Formula	Space group	System	Theory	Result
La2RuGe3	Fmmm	-	r²SCAN	EFG V_zz (Ru) 10.7 ×10²¹ V/m²; Ru-site field-gradient asymmetry parameter 0.18; size of the Ru NMR quadrupolar coupling C_Q 119 MHz; maximum ruthenium nuclear quadrupole resonance (NQR) frequency 35.4 MHz
SrFeSbO5	C2/c	-	r2SCAN+U	magnitude of the Fe spin magnetic moment with spin-orbit coupling 3.78 μB
HfNiAs	P-6m2, No. 187	-	r²SCAN	small-sphere absorption in water over the 400–700 nm range 13 μm²/μm³; small-sphere absorption in water over the 700–1350 nm range 5.9 μm²/μm³
HoIr₂Si₂(101) slab	I4/mmm, No. 139	outermost layer half a plane of Ho, subsurface Ir	r²SCAN	WF 3.68 eV